half-Heusler TiPtSn, temperature: 300 / Boltzmann equation in PET-OMat, on a structure that the potential relaxed and DFT didn't / share of the lattice thermal conductivity that is tunnelling between modes at 300 K by the Boltzmann equation in a learned potential: 0.48 % / share of the heat-carrying phonons' scattering that is by four-phonon collisions at 300 K by the Boltzmann equation in a learned potential: 5.6 % / free path beyond which half of the heat is carried at 300 K by the Boltzmann equation in a learned potential: 179.9 nm / lattice thermal conductivity along a at 300 K by the Boltzmann equation in a learned potential: 17.56 W/(m K) / lattice thermal conductivity along b at 300 K by the Boltzmann equation in a learned potential: 17.56 W/(m K) / lattice thermal conductivity along c at 300 K by the Boltzmann equation in a learned potential: 17.56 W/(m K)